First-principles data

Calculations on the (011) surface of PbBi3O7 (space group C2221) with DFT-r2SCAN (remark: perhaps lowered by a distortion) yield an E_surf of 0.42 J m-2. With DFT-r2SCAN, we obtain for Sc4S3 (space group Cmmm) an a of 7.231 Å, a b-axis length of 10.19 Å and a lattice constant c of 3.638 Å. With DFT-HSE06, we obtain for C₁₄H₁₄O₆ (space group P1̄, no. 2) a computed Eg (direct) of 2.45 eV and a computed fundamental gap including spin–orbit effects of 2.45 eV. With r²SCAN+rVV10, we obtain for CaLaCuTeS₂ (space group Cmcm, no. 63) a Te-site Vzz of -12.5 ×10²¹ V/m², an asymmetry parameter η of the Te EFG tensor of 0.12, a S-site Vzz of 4.58 ×10²¹ V/m², an asymmetry parameter η of the S EFG tensor of 0.22, a magnitude of e²qQ/h at the S site of 7.68 MHz and a highest-frequency S NQR line of 3.87 MHz. With DFT-r2SCAN, we obtain for Ba₂MoO₅ (space group P1, no. 1) (remark: signs depend on the cell's orientation) a piezoelectric polarisation per unit strain, e11 of -0.27 C/m2, a piezoelectric polarisation per unit strain, e12 of -0.01 C/m2, a piezoelectric polarisation per unit strain, e13 of -0.01 C/m2, a piezoelectric polarisation per unit strain, e14 of 0.01 C/m2, a piezoelectric polarisation per unit strain, e15 of 0.00 C/m2 and a piezoelectric polarisation per unit strain, e16 of 0.00 C/m2. Calculations on amorphous boron-nitrogen-hydrogen (61 at.% B, 16 at.% N and 23 at.% H, density 2.078 g/cm³) with r²SCAN+rVV10 (remark: a learned potential made the glass) yield a scalar pressure P of 4.2 GPa. With HSE06 on a learned potential's paths, we obtain for Mg migration by the interstitial mechanism in rock-salt MgS (space group Fm-3m) (charge: 2, path: the easiest) a diffusion energy barrier of 0.51 eV. Calculations on MnP₂O₇ (space group P2₁/c, no. 14) with DFT-HSE06 yield a computed band gap of 2.93 eV. With the study of a defect (r²SCAN, against HSE06's band edges), we obtain for the point defect Hᵢ in NiB₃₂As₃₂ (space group P4̄3m, no. 215) a defect formation energy (DFE) with EF at the center of the band gap, under defect-favoring growth conditions of 2.13 eV. Calculations on ScZrCoSi2 (space group C2/m) with PET-OMat-S (machine-learned potential) yield an average volume per atom of 16.0 A^3/atom. Calculations on LuBiO₂S (space group P3m1, no. 156) with DFT-PBEsol (remark: without LO-TO splitting) yield a top zone-centre optical mode of 452 1/cm. With HSE06 + spin-orbit coupling, we obtain for SrCd₂As₂ (space group P3̄m1, no. 164) a Seebeck coefficient along a at zero doping and T = 600 K of -524 μV K⁻¹, a Seebeck coefficient along a at zero doping and T = 900 K of -389 μV K⁻¹, an intrinsic c-axis thermopower at 600 K of -257 μV K⁻¹ and an intrinsic c-axis thermopower at 900 K of -18 μV K⁻¹. Calculations on In₂Al₂NP₃ (space group Amm2, no. 38) (-4.5% biaxial strain in the (001) plane) with DFT-r2SCAN yield a lowest optical-branch frequency at the BZ center (negative for an imaginary mode) of 45.41 1/cm. Calculations on Ba₃P₁₄ (space group P2₁/c, no. 14) (at 300 K) with DFT-r2SCAN yield a κ_lat of 0.71 W/m·K, a κ_lat without phonon-isotope scattering of 0.71 W/m·K, a polycrystalline lattice thermal conductivity (100 nm grain size) of 0.60 W/m·K, a lattice thermal diffusivity αL of 0.51 mm²/s, a volumetric heat capacity at constant volume of 1.39 MJ/(m³ K) and an anharmonic phonon linewidth as a percentage of phonon frequency (weighted by heat capacity) of 2.5. Calculations on LuNiGa₄ (space group Cmcm, no. 63) with DFT-r2SCAN yield a lutetium 5d density of states at the Fermi energy per eV per lutetium atom of 0.40, a lutetium 4f density of states at the Fermi energy per eV per lutetium atom of 0.002, a nickel 3d density of states at the Fermi energy per eV per nickel atom of 0.28, a gallium 4s density of states at the Fermi energy per eV per gallium atom of 0.046 and a gallium 4p density of states at the Fermi energy per eV per gallium atom of 0.18. With MACE-MPA-0 (machine-learned potential), we obtain for Zr4AsO2S (space group P-6m2) a bulk modulus B0 of 163 GPa.